Computed values

1. trigonal Pd3Zn2Al (space group P-3m1): r²SCAN bulk modulus B 164 GPa